{"compound": "trigonal Ti3Ru3AsP2", "space_group": "P3", "system": "spin-orbit: if heavy", "method": "r2SCAN with the coupling to phonons", "Sommerfeld coefficient γ in r2SCAN, with any correction for spin-orbit coupling [mJ/(mol K²)]": 67.34}
{"compound": "orthorhombic TiV2C3", "space_group": "Immm", "system": "spin-orbit: if heavy", "method": "r2SCAN with the coupling to phonons", "Sommerfeld coefficient γ in r2SCAN, with any correction for spin-orbit coupling [mJ/(mol K²)]": 9.74}
{"compound": "tetragonal Li3Sc5O8", "space_group": "P-4m2", "system": "spin-orbit: if heavy", "method": "r2SCAN with the coupling to phonons", "Sommerfeld coefficient γ in r2SCAN, with any correction for spin-orbit coupling [mJ/(mol K²)]": 8.30}
{"compound": "monoclinic SrLaIr", "space_group": "P21/m", "method": "Eliashberg theory (on r2SCAN's linear response, with PBEsol's spin-orbit correction)", "Sommerfeld coefficient γ in r2SCAN, with any correction for spin-orbit coupling [mJ/(mol K²)]": 3.98, "superconducting temperature by anisotropic Eliashberg theory in r2SCAN, with any correction for spin-orbit coupling [K]": 0.0, "electron-phonon coupling λ": 0.289, "superconducting temperature by isotropic Eliashberg theory in r2SCAN, with any correction for spin-orbit coupling [K]": 0.0, "product of λ and the phonons' mean square energy in r2SCAN, with any correction for spin-orbit coupling [meV²]": 23, "logarithmic mean energy of the phonons that couple [meV]": 6.9}
{"compound": "Sc8N5", "space_group": "R-3m", "method": "r2SCAN with the coupling to phonons", "Sommerfeld coefficient γ in r2SCAN, with any correction for spin-orbit coupling [mJ/(mol K²)]": 19.96}
{"compound": "Nb2Ge", "space_group": "I4/mcm", "system": "spin-orbit: if heavy", "method": "r2SCAN with the coupling to phonons", "Sommerfeld coefficient γ in r2SCAN, with any correction for spin-orbit coupling [mJ/(mol K²)]": 8.14}
{"compound": "orthorhombic Ti3Ta2B6", "space_group": "Cmmm", "method": "Eliashberg theory (on r2SCAN's linear response, with PBEsol's spin-orbit correction)", "Sommerfeld coefficient γ in r2SCAN, with any correction for spin-orbit coupling [mJ/(mol K²)]": 9.67, "superconducting temperature by anisotropic Eliashberg theory in r2SCAN, with any correction for spin-orbit coupling [K]": 0.0, "electron-phonon coupling λ": 0.27, "superconducting temperature by isotropic Eliashberg theory [K]": 0.0, "product of λ and the phonons' mean square energy in r2SCAN, with any correction for spin-orbit coupling [meV²]": 750, "logarithmic mean energy of the phonons that couple in r2SCAN, with any correction for spin-orbit coupling [meV]": 38.6}
{"compound": "orthorhombic ScTaC", "space_group": "Pmmn", "method": "Eliashberg theory (on r2SCAN's linear response, with PBEsol's spin-orbit correction)", "Sommerfeld coefficient γ in r2SCAN, with any correction for spin-orbit coupling [mJ/(mol K²)]": 2.66, "superconducting temperature by anisotropic Eliashberg theory in r2SCAN, with any correction for spin-orbit coupling [K]": 0.0, "electron-phonon coupling λ": 0.25, "superconducting temperature by isotropic Eliashberg theory [K]": 0.0, "product of λ and the phonons' mean square energy in r2SCAN, with any correction for spin-orbit coupling [meV²]": 418, "logarithmic mean energy of the phonons that couple in r2SCAN, with any correction for spin-orbit coupling [meV]": 26.0}
{"compound": "Sr2IrAl", "space_group": "R3m", "method": "Eliashberg theory (on r2SCAN's linear response, with PBEsol's spin-orbit correction)", "Sommerfeld coefficient γ in r2SCAN, with any correction for spin-orbit coupling [mJ/(mol K²)]": 7.61, "superconducting temperature by anisotropic Eliashberg theory in r2SCAN, with any correction for spin-orbit coupling [K]": 0.0, "electron-phonon coupling λ": 0.27, "superconducting temperature by isotropic Eliashberg theory [K]": 0.0, "product of λ and the phonons' mean square energy in r2SCAN, with any correction for spin-orbit coupling [meV²]": 66, "logarithmic mean energy of the phonons that couple in r2SCAN, with any correction for spin-orbit coupling [meV]": 9.2}
{"compound": "rhombohedral In3Se4", "space_group": "R-3m", "method": "r2SCAN with the coupling to phonons", "Sommerfeld coefficient γ in r2SCAN, with any correction for spin-orbit coupling [mJ/(mol K²)]": 3.93}
{"compound": "tetragonal LiMg6Rh2", "space_group": "P42/mnm", "method": "r2SCAN with the coupling to phonons", "Sommerfeld coefficient γ in r2SCAN, with any correction for spin-orbit coupling [mJ/(mol K²)]": 11.01}
{"compound": "hexagonal NbBe2C2", "space_group": "P63/mmc", "system": "spin-orbit: if heavy", "method": "r2SCAN with the coupling to phonons", "Sommerfeld coefficient γ in r2SCAN, with any correction for spin-orbit coupling [mJ/(mol K²)]": 10.26}